crystal & symmetry & theory & remark & result \\
\hline
Cu3Ru2 & I4/mmm & GGA-PBEsol & - & cell volume V 123.1 Å³; number of formula units Z 2; volume per atom 12.31 Å³ \\
MnTbO4 & I4_1/amd & r²SCAN+U & - & cell volume V 316.6 Å³; number of formula units Z 4; volume per atom 13.19 Å³ \\
BiAuCs2 & Cmcm & PBEsol+D3 & - & cell volume V (Z = 4) 629.2 Å³ \\
ZrPd2Au & Fmmm & GGA-PBEsol & - & cell volume V 261.2 Å³; number of atoms in the cell 16 \\
InP3O9 & Cc & DFT-LDA & - & cell volume V 664.4 Å³; number of atoms in the cell 52 \\
V2W3Sn & Cmmm & r2SCAN meta-GGA & - & cell volume V (12 atoms) 188.0 Å³; volume per atom 15.67 Å³ \\
Cr6Ti2C4AsP3 & Cm & r2SCAN meta-GGA & doubtful & cell volume V (Z = 2) 372.7 Å³ \\
Pt2Nd2O7 & Fd-3m & r²SCAN+rVV10 & - & cell volume V 1125 Å³; number of atoms in the cell 88; volume per atom 12.78 Å³ \\